Cs1 Na2 Sb1 (No. 160) | PBEsol | frequency of the lowest Γ-point optical mode (negative values denote imaginary frequencies): 38.03 1/cm
Cu4Mg2HfTiO8 (C2) | HSE06 | theoretical Eg: 3.0 eV